DFT results

Within r²SCAN, CdNpO4 (space group C2/m) is found to have a cell volume per atom of 12.6 Å³ per atom.
ordered Nb0.375Ta0.625 (space group P4/mmm) (at the lattice parameters of V3Ta5) was studied in LDA, where its N(E) within ~0.2 eV of E_F equals 1.288 states/eV per atom.
Within r2SCAN+SOC, FrNa5As2 (space group Immm) is found to have a valence-band spin splitting of 0.00 meV, a valence-band spin-splitting constant of 0.00 eV Å, a CB spin splitting of 0.00 meV and a spin-splitting coefficient α for conduction electrons of 0.00 eV Å.
Ag2CuAsTe4 (space group I-4) (+2% biaxial strain parallel to (110), zero out-of-plane strain) was studied in PET-OMAD-S (machine-learned potential), where its minimum optical phonon frequency ω_min at the Γ point (imaginary modes negative) equals 27.54 cm-1.
Ti4GeN2S (space group P-6m2) was studied in r²SCAN, where its stiffness matrix element C11 equals 304 GPa, its stiffness matrix element C12 equals 107 GPa, its stiffness matrix element C13 equals 126 GPa, its stiffness matrix element C33 equals 330 GPa and its stiffness matrix element C44 equals 139 GPa.
YScAs2O8 (space group I-4m2) was studied in MACE-MPA-0 (machine-learned potential), where its cell volume per atom equals 12.9 Å³ per atom.
the Nb2O3 (0 0 1) surface (space group C2/c) (thickness t = 9.2 Å) was studied in r²SCAN, where its workfunction equals 4.03 eV.
Within AM05, IrWO4 (space group I41md) is found to have a N(E) within ~0.4 eV of E_F of 0.465 states/eV per atom.
Within GGA-PBEsol, ordered ZnSn0.5Si0.5N2 (space group I-4) is found to have a minimum optical phonon frequency ω_min at the Γ point (imaginary modes negative) of 156.7 cm-1, an average electronic part of the relative permittivity of 6.315, a Tr(κ_L)/3 at 300 K of 39.68 W/(m K), a 300 K lattice thermal conductivity (LTC) transverse to the c axis of 39.72 W/(m K), a lattice thermal conductivity parallel to c (300 K) of 39.59 W/(m K) and an average κ_L at 300 K (isotopically pure) of 43.65 W/(m K).
Ca3GeBr8 (space group R-3m) was studied in r2SCAN+rVV10 shifted to the HSE06 gap, where its lowest photon energy with direct absorption coefficient α_dir ≥ 1 μm⁻¹ equals 4.36 eV, its calculated absorption onset relative to the band gap equals 0.31 eV, its lowest photon energy with direct absorption coefficient α_dir ≥ 10 μm⁻¹ equals 4.42 eV, its optical absorption coefficient for vertical transitions at a wavelength of 589 nm equals 0.00 per μm and its ideal solar cell efficiency for a 0.5 μm thick absorber with direct absorption only equals 0.0 %.
Within r2SCAN+rVV10, the P4/mcc TaTe4(100)/Pnma SrZnO2(101) interface is found to have a shortest nearest-neighbour distance across the interface of 2.79 Å and an interface dipole potential of 0.564 eV.
Ni5Zn4Ga (space group P4/mmm) was studied in r²SCAN, where its reflectance (λ = 450 nm) equals 40 %, its reflectance (λ = 550 nm) equals 55 %, its reflectance (λ = 633 nm) equals 62 % and its reflectance (λ = 650 nm) equals 63 %.